DFT results

Task: estimate the DFT (PBEsol) result for trigonal Co2PbGe2 (space group P-3m1).
Answer: volume of the conventional unit cell 79.31 Å³ and number of atoms in the cell 5

Task: estimate the DFT (r2SCAN) result for monoclinic ZrTiO4 (space group P2/c).
Answer: volume of the conventional unit cell (12 atoms) 154.3 Å³

Task: estimate the DFT (r2SCAN) result for orthorhombic RbKNa2SeS (space group Imm2).
Answer: volume of the conventional unit cell 683.0 Å³ and number of formula units Z 4

Task: estimate the HSE06+D3 result for monoclinic W3Se3S2Te (space group Cm).
Answer: volume of the conventional unit cell 364.6 Å³ and number of formula units Z 2

Q: What does DFT (PBEsol) give for hexagonal TaN (space group P63mc)?
A: The volume of the conventional unit cell is 50.98 Å³ and the number of atoms in the cell is 4.

Task: estimate the MACE-MPA-0 (machine-learned potential) result for BaRu2O6 (space group P-31m).
Answer: volume of the conventional unit cell 140.8 Å³, number of atoms in the cell 9 and volume per atom 15.65 Å³

Task: estimate the DFT (r2SCAN) result for trigonal In4Al2NAs5 (space group P3m1).
Answer: volume of the conventional unit cell (Z = 1) 290.6 Å³ and volume per atom 24.21 Å³

Q: What does MACE-MPA-0 (machine-learned potential) give for hexagonal TaWAl (space group P-6m2)?
A: The volume of the conventional unit cell is 48.62 Å³ and the number of formula units Z is 1.

Task: estimate the DFT (r2SCAN) result for C54 TiGe2 (space group Fddd).
Answer: volume of the conventional unit cell (Z = 8) 379.7 Å³

Task: estimate the rev-vdW-DF2 result for rhombohedral Ga2Se2S (space group R3m).
Answer: volume of the conventional unit cell (hexagonal axes, Z = 3) 335.3 Å³ and volume per atom 22.35 Å³

Task: estimate the DFT (r2SCAN) result for L10 NiPt (space group P4/mmm).
Answer: volume of the conventional unit cell 26.24 Å³, number of formula units Z 1 and volume per atom 13.12 Å³

Q: What does PET-MAD-S 1.6 (machine-learned potential) give for tetragonal Ir4MgZnTi2 (space group I4/mmm)?
A: The volume of the conventional unit cell is 229.5 Å³ and the number of formula units Z is 2.

Q: What does PET-OMat-S (machine-learned potential) give for tetragonal LaPt3Ge (space group P4mm)?
A: The volume of the conventional unit cell (Z = 1) is 98.49 Å³.

Q: What does DFT (PBEsol) give for zinc-blende HgSe (space group F-43m)?
A: The volume of the conventional unit cell is 232.2 Å³, the number of atoms in the cell is 8 and the volume per atom is 29.02 Å³.

Task: estimate the DFT (r2SCAN) result for tetragonal Lu2Si3O3N4 (space group P-421m).
Answer: volume of the conventional unit cell 275.3 Å³, number of atoms in the cell 24 and volume per atom 11.47 Å³

Task: estimate the DFT (PBEsol) result for tetragonal Sr3AlNbO7 (space group I4mm).
Answer: volume of the conventional unit cell (24 atoms) 312.0 Å³ and volume per atom 13.00 Å³

Q: What does DFT (r2SCAN) give for rock-salt SnSe?
A: The volume of the conventional unit cell is 216.8 Å³, the number of atoms in the cell is 8 and the volume per atom is 27.10 Å³.

Task: estimate the DFT (r2SCAN) result for triclinic GeW2O7 (space group P-1).
Answer: volume of the conventional unit cell 259.6 Å³, number of atoms in the cell 20 and volume per atom 12.98 Å³

Q: What does DFT-LDA give for orthorhombic Ag4V2O7 (space group Pbca) (remark: it relaxed far from the starting structure)?
A: The volume of the conventional unit cell (208 atoms) is 2648 Å³.

Task: estimate the DFT-LDA result for tetragonal ZnCdO2 (space group P4/mmm).
Answer: volume of the conventional unit cell (4 atoms) 44.93 Å³ and volume per atom 11.23 Å³

Q: What does r2SCAN+rVV10 give for tetragonal GaAlSb2 (space group P-4m2)?
A: The volume of the conventional unit cell is 115.3 Å³ and the number of atoms in the cell is 4.

Task: estimate the DFT (r2SCAN) result for monoclinic GeSi7 (space group Cm).
Answer: volume of the conventional unit cell (16 atoms) 326.4 Å³

Task: estimate the Stillinger-Weber (force field) result for hexagonal CdTe (space group P63mc).
Answer: volume of the conventional unit cell (16 atoms) 543.7 Å³

Q: What does DFT (r2SCAN) give for zinc-blende BP?
A: The volume of the conventional unit cell is 93.36 Å³ and the number of formula units Z is 4.

Q: What does DFT (PBEsol) give for orthorhombic MgAs2 (space group Cmce)?
A: The volume of the conventional unit cell is 768.6 Å³, the number of formula units Z is 12 and the volume per atom is 21.35 Å³.

Task: estimate the DFT (PBE) result for Pd4GeSi3 (space group R3).
Answer: volume of the conventional unit cell (hexagonal axes, 24 atoms) 359.3 Å³

Q: What does PET-OMat-S (machine-learned potential) give for monoclinic Fe3Co8Pd (space group P2/m)?
A: The volume of the conventional unit cell is 137.9 Å³, the number of formula units Z is 1 and the volume per atom is 11.49 Å³.

Q: What does r2SCAN+U+rVV10 give for orthorhombic CaTi2O4 (space group Cmcm)?
A: The volume of the conventional unit cell is 307.2 Å³, the number of atoms in the cell is 28 and the volume per atom is 10.97 Å³.

Q: What does DFT (r2SCAN) give for Ni6Pd8In (space group P-3)?
A: The volume of the conventional unit cell (30 atoms) is 408.0 Å³ and the volume per atom is 13.60 Å³.

Q: What does PET-OMAD-S (machine-learned potential) give for tetragonal AgAl3 (space group P4/mmm)?
A: The volume of the conventional unit cell (Z = 1) is 64.55 Å³.

Task: estimate the DFT (r2SCAN) result for rhombohedral Mn4Rh3Pt (space group R-3m).
Answer: volume of the conventional unit cell (hexagonal axes) 342.7 Å³, number of formula units Z 3 and volume per atom 14.28 Å³

Task: estimate the DFT (r2SCAN) result for cubic SrPtGe (space group P213).
Answer: volume of the conventional unit cell 291.0 Å³ and number of formula units Z 4